DFT results

| Formula | Space group | Case | Functional | Remark | Result |
|---|---|---|---|---|---|
| Bi$_2$La$_4$S$_9$ | No. 62 | S-on-Bi antisite defect, site 4c at 0.06 0.25 0.57 | r2SCAN+rVV10 with HSE06 band edges | - | ZPL (e⁻ capture at q = +1) 0.89 eV; classical electron capture barrier for charge state +1 0.00 eV |
| pyrite-type SnO$_2$ | - | vanadium dopant on a Sn site | DFT-HSE06 | further charges may be stable | charge-state transition level (0/+1) referenced to the VBM 1.15 eV; charge-state transition level (0/+1) under the CBM 1.42 eV |
| ZnH$_4$C$_4$O$_4$ | No. 5 | - | DFT-r2SCAN | - | hole effective mass at 20° from the a axis 3.6 m_0; hole effective mass at 20° from the normal to the ab plane 5.4 m_0; effective hole mass parallel to b 7.9 m_0 |
| CoHf$_3$Ge$_3$(001) | No. 12 | no spin | DFT-r2SCAN | - | surface energy 1.56 J/m^2 |
| ScAgZnGa | F-43m | - | DFT-r2SCAN | - | mean Bader effective charge Q$_B$ of Sc 1.42 e; mean Bader effective charge Q$_B$ of Ag -0.57 e; mean Bader effective charge Q$_B$ of Zn -0.31 e; mean Bader effective charge Q$_B$ of Ga -0.55 e |
| BiTl$_3$S$_4$ | No. 139 | - | DFT (LDA) | - | lowest optical phonon frequency at Γ (imaginary shown as negative) 40.25 1/cm |
| andalusite (Al$_2$SiO$_5$) | - | In dopant on a Si site, 1 in 4 | AM05 | - | total magnetization of the cell 1 μB; largest single-site spin moment (m$_{max}$) 0.490 μB |
| InTlRb$_2$O$_4$ | No. 10 | -1% biaxial strain in the (010) plane | DFT-r2SCAN | - | lowest optical phonon frequency at Γ (imaginary shown as negative) 76.46 1/cm; one-third of the trace of the high-frequency dielectric tensor 4.204; direction-averaged n(0) 2.050 |
| Al$_3$Sc$_{10}$Sb$_3$ | No. 189 | - | DFT-r2SCAN | - | d ln μ/d ln V of the magnetic moment μ 7.17; modulus of hydrostatic compression 75.8 GPa |
| RuSi | No. 12 | - | DFT-r2SCAN | - | C46 19.9 GPa |
| Sr$_2$BaTe$_3$ | No. 164 | at 300 K | r2SCAN+rVV10 | - | third- to second-order force ratio F$_3$/F$_2$ in percent at classical thermal displacements 21; Γ$_{4ph}$ as a percentage of Γ$_{total}$ for heat-carrying phonons 15; tunnelling contribution as a percentage of thermal conductivity 2 |
| ScFeAg$_2$O$_4$ | No. 164 | - | r2SCAN+U | - | E$_f$ -1.86 eV per atom |
| Rh10As4P | R-3m | - | DFT-r2SCAN | - | n(Rh 4d) per atom summed over filled states 8.3; E$_F$-referenced center of mass of the occupied Rh 4d partial DOS -2.70 eV; n(As 4s) per atom summed over filled states 1.5; E$_F$-referenced center of mass of the occupied As 4s partial DOS -12.71 eV; n(As 4p) per atom summed over filled states 3.3; E$_F$-referenced center of mass of the occupied As 4p partial DOS -5.40 eV |
| TiHf$_2$Hg | No. 123 | - | WC | - | E$_f$ -0.24 eV per atom |
| MgNbVO6 | Cm | - | PET-OMat-S (machine-learned potential) | - | lowest optical phonon frequency at Γ (imaginary shown as negative) 89.81 1/cm |
| Sn$_2$Ag$_3$Ge$_3$P$_6$ | No. 217 | Sn monovacancy, in the growth that favours it most | r2SCAN with HSE06 band edges | further charges may be stable | formation energy for E$_F$ in the middle of the band gap 0.80 eV |